At the HSE06 + SOC level, rhombohedral Bi [R-3m] shows a undoped Seebeck coefficient (300 K) of -76 μV/K, a undoped Seebeck coefficient (600 K) of -48 μV/K and a undoped Seebeck coefficient (900 K) of -24 μV/K.

According to DFT-r2SCAN, Nb1 Rh1 Zn2 [No. 59] has a field gradient Vzz (Nb) of 6.93 ×10²¹ V/m², a field gradient's asymmetry (Nb) of 0.64, a quadrupole coupling size (Nb) of 53.7 MHz, a highest NQR line (Nb) of 8.63 MHz, a field gradient Vzz (Rh) of -7.84 ×10²¹ V/m² and a field gradient's asymmetry (Rh) of 0.29.

At the DFT-r2SCAN level, B2 Pt8 Si1 [No. 12] shows an interband ε2 (3 eV) of 14 and an interband ε2 (5 eV) of 7.7.

According to DFT-r2SCAN, Ga1 Sn1 Sr1 (0001) [No. 194] (Sr termination above Sn) has a work function of 3.08 eV.

According to r2SCAN + SOC, holes in Bi4Te3Se3 [R3m] (remark: The undoped crystal's own electrons and holes change the coefficient by 10 μV/K or more up to 10¹⁹ per cm³ at 300 K, up to 10²⁰ at 600 K and up to 10²⁰ at 900 K, and the second set's often at heavier doping and lower temperature too. Those values hang on the gap, and on giving electrons and holes the same relaxation time. r2SCAN usually makes a gap too narrow. HSE06 gives these bands a gap of 0.17 eV) has a Seebeck coefficient at 600 K (doping 1e+20 per cm³) of 190 μV/K and a Seebeck coefficient at 600 K (doping 1e+21 per cm³) of 61 μV/K.

According to DFT-r2SCAN, Au1 Cu1 S3 Se1 (10-2) [No. 11] (a half layer of Se2S4 termination above S) has a tensile surface stress averaged over directions of -0.1 N/m.

At the DFT-r2SCAN level, Mg8RhZn2 [C2/m] shows a states at the Fermi level of 0.36 per eV per atom.

At the G0W0 from r2SCAN (with r2SCAN's spin-orbit coupling added) level, AgZn2InTe4 [I-42m] shows a calculated least direct gap by G0W0 with spin-orbit coupling of 1.40 eV and a calculated excess of the least direct gap over the band gap by G0W0 with spin-orbit coupling of 0.00 eV.

At the DFT-r2SCAN level, Ca1 Mo1 N3 [No. 12] shows a bulk over shear modulus of 2.15, a longitudinal sound speed of 6.59 km/s, a transverse sound speed of 3.53 km/s, a mean sound speed of 3.94 km/s, a Debye temperature of 487 K and a minimum lattice thermal conductivity of 1.3 W/(m K).

According to DFT-r2SCAN, As4 Ni2 Pd2 Ti2 Zr1 [No. 6] has an electrons per atom (filled shells, Pd 4d) of 9.2, a band centre from the Fermi level (filled shells, Pd 4d) of -3.81 eV, an electrons per atom (filled shells, As 4s) of 1.6, a band centre from the Fermi level (filled shells, As 4s) of -12.22 eV, an electrons per atom (filled shells, As 4p) of 3.8 and a band centre from the Fermi level (filled shells, As 4p) of -4.33 eV.

At the DFT-PBEsol level, Sr_Y in C3 N6 Y2 [No. 167] (substitution level 1/8) shows a net spin moment of the cell of 1 μB and a largest spin moment on one atom of 0.042 μB.

According to DFT-r2SCAN, S1 Sc2 Se3 Y2 [No. 6] has an energy of formation of -2.01 eV/atom.

At the DFT-r2SCAN level, In1 La1 Mg2 Sn1 [No. 63] shows a width of hyperbolic range of 0.00 eV and a mean interband ε2 from 800 to 2500 nm of 47.

At the r2SCAN+D4 level, thortveitite-type Mn2P2O7 [C2/m] shows an energy of formation of -2.39 eV/atom.

According to AFQMC, zinc-blende ZnS [F-43m] has a bulk modulus of 85 GPa. As measured, it has a bulk modulus of 77.1 GPa (sphalerite, 298 K, adiabatic, from single-crystal constants).

According to DFT-r2SCAN, Ag4 Sr1 Y3 [No. 123] has an electrons per atom (filled shells, Y 4d) of 2.2, a band centre from the Fermi level (filled shells, Y 4d) of -1.72 eV, an electrons per atom (filled shells, Ag 4d) of 9.8 and a band centre from the Fermi level (filled shells, Ag 4d) of -5.11 eV.

According to r2SCAN+rVV10 with HSE06 band edges, the P6_3/mmc MoSe2(0001)/I-42m Ag2ZnSnS4(001) heterojunction has a valence offset (film less substrate) of -0.0969 eV and a conduction offset (film less substrate) of -0.0205 eV.

At the DFT-r2SCAN level, γ-manganese selenide shows a shear modulus of 14 GPa and a Young's modulus of 40 GPa.

At the DFT-r2SCAN level, BaZn2Ga2 [P4/nmm] shows a plasma frequency of 5.33 eV, a rms Fermi velocity of 7.66 ×10⁵ m/s, a resistivity times mean free path of 13.7 ×10⁻¹⁶ Ω m², a lowest plasma frequency of 4.58 eV, a highest plasma frequency of 5.67 eV and a resistivity times mean free path along best axis of 11.9 ×10⁻¹⁶ Ω m².

At the DFT-r2SCAN level, B2 Bi1 F1 O4 [No. 145] shows an electron mass (in the ab plane) of 2.7 m_e and an electron mass (along c) of 1.3 m_e.

At the DFT-r2SCAN level, Ir7 Ti1 [No. 225] shows a density of 20.34 g/cm³, an energy above competing phases of -20 meV/atom, a cohesive energy of 7.20 eV/atom and a states at Fermi level of 0.57 per eV per atom.

At the DFT-r2SCAN level, B2 La1 N2 Ni2 Y1 [No. 99] shows a nearest neighbours (B–N) of 1.45 Å, a nearest neighbours (Ni–B) of 2.12 Å, a nearest neighbours (Y–N) of 2.44 Å and a nearest neighbours (La–N) of 2.49 Å.

According to DFT-r2SCAN, HfCoRuAl [F-43m] has a shear modulus of 120 GPa, a Young's modulus of 300 GPa, a Poisson ratio of 0.25, a density of 10.6 g/cm³, a hydrostatic bulk modulus of 204 GPa and a universal anisotropy index of 0.01.

At the DFT-HSE06 level, O_As in chalcopyrite magnesium silicon arsenide [No. 122] shows a transition level above valence band (+1/0) of 0.61 eV, a transition level below conduction band (+1/0) of 1.19 eV, a transition level above valence band (0/-1) of 1.10 eV and a transition level below conduction band (0/-1) of 0.70 eV.